DFT results

NaPb2AlF8 [P-1] | r²SCAN | average electron effective mass 0.92 m₀
Y3NbO7 [Cmcm], +1.6% biaxial strain in the (001) plane | r²SCAN (remark: doubtful) | average electron effective mass 1.54 m₀
Rb2BeTiSe4 [Fddd] | r²SCAN+rVV10 | average electron effective mass 1.70 m₀
Rb2CdGeTe4 [I-42m] | GGA-PBEsol | average electron effective mass 0.32 m₀
KTl3F4 [Pm] | AM05 | average electron effective mass 0.89 m₀
Cs2H2Te [C2/c], -1% biaxial strain in the (010) plane | HSE | average electron effective mass 0.56 m₀
Tl2NpPuS4 [P2/m] | r²SCAN+rVV10 | average electron effective mass 11.00 m₀
mangangordonite (MnAl2(PO4)2(OH)2·8H2O) | r²SCAN+U | average electron effective mass 0.51 m₀